DFT results

- GeP (P-3m1), nanosheet, 3 layers thick: rev-vdW-DF2 cleavage energy E_cl 0.42 J/m²
- Sc8CSe3S4 (R-3m): r2SCAN meta-GGA imaginary part of the interband dielectric function at 0.5 eV 32, imaginary part of the interband dielectric function at 0.75 eV 28, imaginary part of the interband dielectric function at 1 eV 21, imaginary part of the interband dielectric function at 1.25 eV 11, imaginary part of the interband dielectric function at 1.5 eV 7.9, imaginary part of the interband dielectric function at 2 eV 4.7
- Sn2SeBrCl (P2/c): r2SCAN+rVV10 DOS effective mass m_d* of the conduction band 0.35 m_e, electron effective density of states (Nc) at room temperature 5.2e+18 per cm³, energy of the next conduction band above the lowest one 0.60 eV, hole effective mass m_h* 0.31 m_e, hole DOS effective mass 0.37 m_e, valence band effective density of states N_v at room temperature 5.7e+18 per cm³
- Sc3As2Se (Immm), (103) face: r2SCAN meta-GGA work function φ 3.43 eV